Calculated properties

Compound	Space group	System	Method	Remark	Result	measured
sodium aluminium hydride (NaAlH4)	Cmcm, orthorhombic	-	r2SCAN meta-GGA	-	energy above hull 16 meV/atom; cohesive energy 2.53 eV/atom; density 1.14 g/cm³	NaAlH4 (I41/a): density 1.251 g/cm³
La2RhIn4Pb2	I4/mmm	on the lattice of La2RhIn4Ge2	MACE-MPA-0 (machine-learned potential)	-	elastic constant C44 3.92 GPa; Poisson's ratio (Hill average) 0.409; longitudinal speed of sound in a polycrystal 3.694 km/s; transverse speed of sound in a polycrystal 1.446 km/s; elastic Debye temperature 167.2 K	-
nickel(IV) oxide (NiO2)	P6_3mc, hexagonal	-	r²SCAN+U+rVV10	-	electrons per atom (filled shells, Ni 3d) 7.9; band centre from the valence band top (filled shells, Ni 3d) -3.57 eV; electrons per atom (filled shells, O 2p) 4.7; band centre from the valence band top (filled shells, O 2p) -3.00 eV	-
InMgCuTe3	Cm, monoclinic	(010) face, InMgCuTe3 termination above InMgCuTe3, from the bulk band edges	r²SCAN+rVV10	-	surface ionization energy 4.90 eV	-
Sr4As2O	I4/mmm, tetragonal	C substitutional on As, in the growth that favours it most	r²SCAN+rVV10 with HSE06 band edges	-	formation energy with Fermi level at valence band top (charge +1) 2.15 eV; formation energy with Fermi level at valence band top (charge 0) 2.58 eV; formation energy with Fermi level at valence band top (charge -1) 3.69 eV	-
InPb2TlF8	P2/m, monoclinic	-	r2SCAN meta-GGA	-	energy above hull 58 meV/atom; cohesive energy 3.93 eV/atom; density 7.31 g/cm³; formation energy with spin-orbit coupling -2.422 eV/atom	-
Pd2YGe	Pnma, orthorhombic	-	r2SCAN meta-GGA	-	electrons per atom (filled shells, Ge 4p) 3.0; band centre from the Fermi level (filled shells, Ge 4p) -3.53 eV	-
MnCa2BaSe4	Cmcm, orthorhombic	-	r²SCAN+rVV10	-	net moment 0.00 μB/atom	-
MgSbTe2Br	C2/m	on the lattice of MgSbTe2I	GW (G0W0@r²SCAN)	-	calculated band gap 2.00 eV	-
PtFe3B2	Amm2, orthorhombic	-	r²SCAN+rVV10	-	density 10.62 g/cm³; energy above competing phases 79 meV/atom; cohesive energy 5.80 eV/atom; states at Fermi level 0.57 per eV per atom	-
K2PtAs2	Cmcm	at 300 K	r²SCAN+rVV10	-	cubic forces at classical thermal displacements percent of harmonic 23; four phonon percent of heat carrying phonons scattering 20; tunnelling percent of conductivity 17	-
HfTi5Cr6Ge6	P21/m	-	r2SCAN meta-GGA	-	largest atomic moment 2.74 μB; magnetisation 0.00 T; size of the spin polarisation at Fermi level 0.00 %	-
Y5AsSe4	Immm	-	r2SCAN meta-GGA	-	daylight through a 10 nm film 83 %; width of hyperbolic range 0.00 eV; mean interband ε2 from 800 to 2500 nm 1.6	-
ordered W0.5Mo0.5SeS	P1, triclinic	-	HSE06+D3(BJ)	-	volume 17.8 Å³/atom	-
tetragonal InGaAs2(001) [zincblende (100)] on top of cubic ZnSe(100), lattice match 2	-	-	r²SCAN+rVV10	-	shortest distance across 2.39 Å	-
AlZnAg2F7 weberite	-	conduction-band electrons	r²SCAN+SOC	-	highest power factor over relaxation time (300 K) 3.1 ×10¹⁰ W/(m K² s); highest power factor over relaxation time (600 K) 8.5 ×10¹⁰ W/(m K² s); highest power factor over relaxation time (900 K) 15 ×10¹⁰ W/(m K² s)	-
AuIn2	Fm-3m	-	LDA (VWN)	-	density of states within about 0.4 eV of the Fermi level 0.343 states/eV per atom	-
Sn2Pd2TaSc	Pmn2_1, orthorhombic	-	r2SCAN meta-GGA	-	energy above hull 9 meV/atom; cohesive energy 5.06 eV/atom; density 9.10 g/cm³; formation energy with spin-orbit coupling -0.612 eV/atom	-
Zn7PtCa2	P-4m2, tetragonal	-	r2SCAN meta-GGA	-	resistivity times mean free path along worst axis 27.0 ×10⁻¹⁶ Ω m²	-
Mg2CdZn3Se6	P3m1	-	MACE-MPA-0 (machine-learned potential)	without LO-TO splitting	top optical phonon 261 cm-1	-
In2Ba5Sb6	Pbam, orthorhombic	-	r²SCAN+rVV10	-	bulk modulus 34 GPa	-
Ru2SmSi2	I4/mmm, tetragonal	-	DFT (PBEsol)	-	energy to lift an f electron into the empty bands, in the Hubbard-I limit 5.2 eV	-
Ag2GeS3	Imm2, orthorhombic	hole-type charge carriers	HSE06+SOC	-	Seebeck coefficient at 600 K (doping 1e+18 per cm³) 636 μV/K; Seebeck coefficient at 600 K (doping 1e+19 per cm³) 440 μV/K; Seebeck coefficient at 600 K (doping 1e+20 per cm³) 244 μV/K; Seebeck coefficient at 600 K (doping 1e+21 per cm³) 66 μV/K	-
MoSi2/ZnS(110) interface	-	-	r2SCAN meta-GGA	-	interface energy 1.88 J/m²	-